Computed values

crystal & space group & theory & result \\
\hline
NiW3(PO4)6 & P1 & r²SCAN+U & convex hull distance ΔE$_{hull}$ 20 meV atom⁻¹; crystal density 4.24 g/cm^3 \\
Yb$_2$Cu$_3$(TeO$_3$)$_4$Cl$_4$ & P$\bar{1}$, no. 2 & r²SCAN+rVV10 & convex hull distance ΔE$_{hull}$ 0.0 meV atom⁻¹; cohesion energy 4.24 eV atom⁻¹; crystal density 5.91 g/cm^3; formation energy with SOC -1.585 eV atom⁻¹ \\